Computed values

With r2SCAN meta-GGA, we obtain for ScZrFeCo (P4mm) a ρλ along the worst axis of 26.9 ×10⁻¹⁶ Ω m² and a degree of transport spin polarisation of 8 %.

Calculations on La2PTe (R3m) with r²SCAN+rVV10 yield a ρλ along the worst axis of 107 ×10⁻¹⁶ Ω m².